First-principles data

## trigonal LaO₆PbSb (P312)
r2SCAN results
unit-cell volume (Z = 1): 134.2 Å³
volume per atom: 14.92 Å³

## orthorhombic AlMo (Cmmm)
r2SCAN results
unit-cell volume: 60.46 Å³
number of atoms in the cell: 4